First-principles data

compound; functional; remark; mass density [g/cc]; Young's modulus [GPa]; average cation coordination; average bond length [Å]; energy of formation [eV per atom]
amorphous Si56Al35Zr9 oxynitride with 34% N; r²SCAN+rVV10; a learned potential made the glass; 3.117; 148.124; 4.272; 1.787; -2.394